Computed values

formula; space group; functional; result
triclinic Li16Zn8Al16Se37S2; P1; r2SCAN+rVV10; "unit cell volume 1789 Å³; number of formula units Z 1; volume per atom 22.64 Å³"
K2Na4Hg2O5; I4/mmm; r2SCAN; "unit cell volume 499.5 Å³; number of atoms in the cell 26; volume per atom 19.21 Å³"
orthorhombic K2Au3; Immm; r2SCAN; "unit cell volume 270.6 Å³; number of formula units Z 2; volume per atom 27.06 Å³"
monoclinic LuBiH2O2S2; Pm; r2SCAN; "unit cell volume 128.2 Å³; number of formula units Z 1"
monoclinic Li2Ga2SeS3; C2; HSE06; "unit cell volume 332.3 Å³; number of formula units Z 2"
rhombohedral Sn3Zn2Te5; R-3m; PBEsol; "unit cell volume (hexagonal axes) 823.1 Å³; number of formula units Z 3"
SnGa; Aem2; PET-OMAD-S (machine-learned potential); "unit cell volume 401.7 Å³; number of formula units Z 8; volume per atom 25.11 Å³"
monoclinic GaNbO4; P21/c; r2SCAN; "unit cell volume 119.5 Å³; number of atoms in the cell 12"
tetragonal Zr5Ru3; P4/mmm; r2SCAN; "unit cell volume 148.8 Å³; number of formula units Z 1"
cubic Ni; Fm-3m; PBE; "unit cell volume 43.63 Å³; number of atoms in the cell 4; volume per atom 10.91 Å³"
ilmenite NaBiO3; R-3; HSE06; "unit cell volume (hexagonal axes) 431.1 Å³; number of formula units Z 6"
trigonal CsKSeS; P3m1; PBEsol; "unit cell volume 144.5 Å³; number of formula units Z 1"
rhombohedral TiAlO3; R-3; PBEsol; unit cell volume (hexagonal axes, 30 atoms) 284.3 Å³
monoclinic NaLiV2O6; C2/c; PBEsol; "unit cell volume 540.0 Å³; number of formula units Z 4"
SrEu; Cmmm; PBEsol+U; "unit cell volume 191.0 Å³; number of formula units Z 2"
cubic CoCu; Pm-3m; PBE; unit cell volume (2 atoms) 22.95 Å³